* Cd3Be2S4Se (space group R3m, No. 160): MACE-MPA-0 (machine-learned potential) lowest ω_opt(Γ) (< 0 if imaginary) 21.25 cm^-1
* MgCdZn4Se2Te4 (space group C222): r²SCAN lowest ω_opt(Γ) (< 0 if imaginary) 43.14 cm^-1, one-third of the trace of the high-frequency dielectric tensor 6.881, directionally averaged long-wavelength refractive index 2.623
* VCr4Mn5 (space group P4/mmm, No. 123): r²SCAN Vzz at the V nucleus 1.88 ×10²¹ V/m², vanadium electric field gradient (EFG) asymmetry parameter 0.00, V quadrupolar coupling constant CQ (absolute value) 2.36 MHz, highest zero-field quadrupole resonance frequency of the V nuclei 0.506 MHz
* GaS (space group Pnma): TASK TASK-calculated energy separation between the lowest direct gap and the fundamental gap 0.20 eV
* Fe2O(SO4)2 (space group C2/m): r2SCAN+U and HSE06 static relative permittivity 9.2
* MgCdTe2 (space group P3m1, No. 156), hole carriers: HSE06 + spin-orbit coupling max. power factor/τ (T = 300 K) 5.6 ×10¹⁰ W/(m K² s), max. power factor/τ (T = 600 K) 16 ×10¹⁰ W/(m K² s), max. power factor/τ (T = 900 K) 27 ×10¹⁰ W/(m K² s)
* Ta6Mo2Rh (space group C2/m, No. 12): r²SCAN imaginary part of the dielectric constant due to interband transitions at 0.5 eV 89, imaginary part of the dielectric constant due to interband transitions at 0.75 eV 43, imaginary part of the dielectric constant due to interband transitions at 1 eV 36, imaginary part of the dielectric constant due to interband transitions at 1.25 eV 33, imaginary part of the dielectric constant due to interband transitions at 1.5 eV 38, imaginary part of the dielectric constant due to interband transitions at 2 eV 35
* CuCdCr4Se8 (space group F-43m, No. 216): r2SCAN + spin-orbit coupling Cu orbital moment for magnetization along the a axis 0.008 μB, Cr orbital moment for magnetization along the a axis -0.009 μB
* actinium bromide (space group P63/m, No. 176), mobile electrons: r2SCAN + spin-orbit coupling S (600 K, doping 1e+18 cm⁻³) -550 μV/K, S (600 K, doping 1e+19 cm⁻³) -353 μV/K, S (600 K, doping 1e+20 cm⁻³) -169 μV/K, S (600 K, doping 1e+21 cm⁻³) -52 μV/K
* TlHoTe2 (space group R-3m): r2SCAN+rVV10 Vzz at the Tl nucleus -3.42 ×10²¹ V/m², thallium electric field gradient (EFG) asymmetry parameter 0.00, Vzz at the Te nucleus 3.54 ×10²¹ V/m², tellurium electric field gradient (EFG) asymmetry parameter 0.00
* Y6GeTe5 (space group C2/m, No. 12): HSE calculated band gap 0.00 eV
* FeNbSe2 (space group P21/c, No. 14): r2SCAN+rVV10 calculated band gap 0.00 eV
* V2InC (space group R-3m, No. 166): r²SCAN ρ × λ (worst axis) 17.6 ×10⁻¹⁶ Ω m²
* ferroelectric lithium niobate (space group R3c, No. 161), under uniaxial strain of +2.4% in the [0001] direction, other dimensions fixed: G0W0+BSE Eb (lowest direct exciton) 0.739 eV, lowest bright exciton energy 5.086 eV, RI at 589 nm (incl. excitons) 2.265; vs experiment: unstrained LiNbO3 (R3c): refractive index = 2.21 (at 1550 nm)
* Ca3Mg6SnGeSi3 (space group P63, No. 173), (11-23) facet: r²SCAN (remark: may be polar) surface energy σ 0.89 J m⁻²
* BaAl3Si (space group I4mm, No. 107), constrained to the BaGa3Si lattice: HSE DOS within ~0.2 eV of EF 0.230 states/eV per atom
* Rb2PuHCl6 (space group P-1, No. 2): r2SCAN+rVV10 formation energy per atom -2.01 eV atom⁻¹
* orthorhombic cadmium diphosphide, temp. 600 K: r²SCAN median free path of the heat carriers 150 nm, median velocity of the phonons responsible for heat conduction 2.4 km/s, median τph (heat carriers) 55 ps
* MgNb2O4 (space group Pbcm), (010) surface, ending in half a plane of Mg over 2 O: r²SCAN vertical relaxation of surface magnesium (negative towards the centre of the slab) -0.29 Å
* Nb3Se4 (space group P63/m), Se migration by the vacancy mechanism, path: the easiest that leads in all three directions: r2SCAN on a learned potential's paths 3D migration barrier 2.91 eV
* Y4MnOSe6 (space group P63mc, No. 186), temp. 300 K: r²SCAN κL ∥ a (within one 100 nm grain) 0.52 W/m-K, intragranular κ_lat along the b axis (grain size 100 nm) 0.52 W/m-K, single-grain lattice thermal conductivity κl (c axis, 100 nm grain) 0.73 W/m-K
* Mn3TiS6 (space group R3, No. 146), temp. 600 K: r²SCAN phonon frequency below which 50% of the heat is carried for a grain size of 100 nm 68 cm^-1, phonon frequency below which 90% of the heat is carried for a grain size of 100 nm 151 cm^-1
* BeZnGe2As4 (space group I-42m, No. 121): r2SCAN + spin-orbit coupling (remark: The undoped crystal's own electrons and holes change the coefficient by 10 μV/K or more up to 10¹⁹ per cm³ at 300 K, up to 10²⁰ at 600 K and up to 10²⁰ at 900 K, and the second set's often at heavier doping and lower temperature too. Those values, of which some even have their sign reversed, hang on the gap, and on giving electrons and holes the same relaxation time. r2SCAN can close a real gap. HSE06 gives these bands a gap of 0.37 eV) intrinsic thermopower at 300 K -71 μV/K, intrinsic thermopower at 600 K -58 μV/K, intrinsic thermopower at 900 K -49 μV/K
* Mn3NbO8 (space group Cc, No. 9): r2SCAN+U E_above_hull 82 meV per atom, crystallographic density Dx 4.76 g/cm^3